Calculated properties

Task: estimate the r2SCAN+U result for Li2ZnMo2O8 (R3).
Answer: volume of the unit cell (hexagonal axes) 1769 Å³ and number of formula units Z 9

Q: What does DFT-r2SCAN give for Ti9O2N8 (C2/m)?
A: The unit cell volume is 750.1 Å³, the number of atoms in the cell is 76 and the volume per atom is 9.870 Å³.

Q: What does r2SCAN+rVV10 give for RbCaCl3 (I4/mcm)?
A: The unit cell volume is 589.2 Å³ and the number of formula units Z is 4.

Task: estimate the DFT-PBEsol result for HfNb3Ge4Sb3Te (P4mm).
Answer: volume of the conventional unit cell (Z = 1) 230.2 Å³ and volume per atom 19.18 Å³

Q: What does DFT-r2SCAN give for CaCu2O2 (I41/amd)?
A: The unit cell volume is 262.2 Å³ and the number of atoms in the cell is 20.

Task: estimate the DFT (LDA) result for CsKNH5 (Cm).
Answer: cell volume V 253.8 Å³, number of formula units Z 2 and volume per atom 15.87 Å³

Task: estimate the r2SCAN+U result for Sr3LuCrO6 (R-3c).
Answer: unit cell volume (hexagonal axes, 66 atoms) 918.7 Å³

Task: estimate the DFT (LDA) result for Ca5LaN4 (C2/m).
Answer: cell volume V 392.0 Å³, number of atoms in the cell 20 and volume per atom 19.60 Å³

Task: estimate the DFT-PBEsol result for CsPt2S3 (R-3m).
Answer: cell volume V (hexagonal axes) 910.2 Å³, number of atoms in the cell 36 and volume per atom 25.28 Å³

Task: estimate the DFT-r2SCAN result for ordered In0.25Ga0.5Al0.25Sb (Amm2).
Answer: volume of the unit cell (16 atoms) 488.7 Å³

Task: estimate the PET-OMat-S (machine-learned potential) result for BaCaCdAs2 (Cmc21).
Answer: unit cell volume (20 atoms) 580.9 Å³ and volume per atom 29.04 Å³

Q: What does RPBE give for pyrochlore LHO?
A: The conventional cell volume (88 atoms) is 1301 Å³.

Task: estimate the DFT-r2SCAN result for orthorhombic barium difluoride.
Answer: cell volume 214.4 Å³ and number of atoms in the cell 12

Q: What does PET-OMat-S (machine-learned potential) give for Na4UO5 (I4/m)?
A: The unit cell volume is 273.1 Å³, the number of atoms in the cell is 20 and the volume per atom is 13.65 Å³.

Q: What does r2SCAN+rVV10 give for FeCuAsI (C2/m)?
A: The unit cell volume (16 atoms) is 351.2 Å³.

Task: estimate the DFT-r2SCAN result for Ti3VMn2C (Fd-3m).
Answer: unit-cell volume 1524 Å³ and number of formula units Z 16

Task: estimate the MACE-MPA-0 (machine-learned potential) result for Zr3MoRu2Si3 (Amm2).
Answer: unit cell volume (Z = 2) 293.2 Å³ and volume per atom 16.29 Å³

Q: What does DFT-PBEsol give for CeB3C3 (R3m)?
A: The unit cell volume (hexagonal axes) is 197.6 Å³ and the number of atoms in the cell is 21.

Task: estimate the DFT-r2SCAN result for Ti2VSi2 (P4/mbm).
Answer: cell volume (10 atoms) 144.3 Å³

Task: estimate the DFT-PBEsol result for Sc5GaN6 (P2/m).
Answer: unit cell volume (12 atoms) 131.2 Å³

Task: estimate the DFT-r2SCAN result for rock-salt gallium monotelluride.
Answer: cell volume (8 atoms) 199.5 Å³

Q: What does DFT (LDA) give for Ni2AgIn4 (R-3m)?
A: The unit cell volume (hexagonal axes, Z = 3) is 395.2 Å³ and the volume per atom is 18.82 Å³.

Q: What does MACE-MPA-0 (machine-learned potential) give for Mg2Ta2Ti (I4/mmm)?
A: The volume of the unit cell is 188.9 Å³ and the number of atoms in the cell is 10.

Task: estimate the DFT-r2SCAN result for VWF6 (R-3).
Answer: conventional cell volume (hexagonal axes, 24 atoms) 321.6 Å³ and volume per atom 13.40 Å³

Q: What does PBE+U give for KCrF4 (Fd-3m)?
A: The volume of the conventional unit cell is 1280 Å³ and the number of atoms in the cell is 96.

Q: What does DFT-r2SCAN give for Y2GaAs (Pmmn)?
A: The volume of the conventional unit cell (Z = 4) is 390.6 Å³.

Task: estimate the rVV10 result for ZrSeHCl (R3m).
Answer: conventional cell volume (hexagonal axes, Z = 3) 220.7 Å³ and volume per atom 18.39 Å³

Q: What does MACE-MPA-0 (machine-learned potential) give for Zr2Ge2TeO (P4mm)?
A: The unit cell volume (Z = 1) is 112.0 Å³.

Task: estimate the DFT-r2SCAN result for Co2TaAl (Fm-3m).
Answer: volume of the unit cell 207.2 Å³ and number of formula units Z 4

Q: What does PET-MAD-S 1.6 (machine-learned potential) give for ordered HgSe0.8Te0.2 (I-4m2)?
A: The unit cell volume (20 atoms) is 618.0 Å³.

Task: estimate the MACE-MPA-0 (machine-learned potential) result for Ir2Co3PtAl2 (Pmmm).
Answer: unit-cell volume 104.9 Å³, number of formula units Z 1 and volume per atom 13.11 Å³

Task: estimate the r2SCAN+rVV10 result for TlIn5S8 (Cm).
Answer: unit cell volume (28 atoms) 657.7 Å³